DFT results

We ran PBE+U on BaSnZrTiO6 (F-43m) and found that its volume of the conventional unit cell is 552.9 Å³, its number of formula units Z is 4 and its volume per atom is 13.82 Å³.
We ran r2SCAN+rVV10 on YRbBr4 (C2/c) and found that its cell volume V (Z = 4) is 1064 Å³ and its volume per atom is 44.34 Å³.
We ran r²SCAN on TiSi5O12 (I-4) and found that its volume of the unit cell (Z = 2) is 712.4 Å³.
When InSc3N2 (P63/mmc) is calculated with r²SCAN, the unit cell volume is 182.7 Å³ and the number of formula units Z is 2.